Calculated properties

When Sn0.125Si0.875/Ge0.65625Si0.34375 on Ge0.65625Si0.34375(001) is calculated with HSE06 + SOC, the barrier height for electrons going from Sn0.125Si0.875 to Ge0.65625Si0.34375 is 0.312 eV, the barrier height for holes going from Sn0.125Si0.875 to Ge0.65625Si0.34375 is -0.191 eV, the calculated band gap of Sn0.125Si0.875 is 0.816 eV and the calculated band gap of Ge0.65625Si0.34375 is 0.937 eV.
We ran HSE06 + SOC on In0.5Ga0.5As/In0.8125Ga0.1875As0.5P0.5 on InP(001) and found that its barrier height for electrons going from In0.5Ga0.5As to In0.8125Ga0.1875As0.5P0.5 is 0.106 eV, its barrier height for holes going from In0.5Ga0.5As to In0.8125Ga0.1875As0.5P0.5 is 0.180 eV, its calculated band gap of In0.5Ga0.5As is 0.652 eV and its calculated band gap of In0.8125Ga0.1875As0.5P0.5 is 0.938 eV.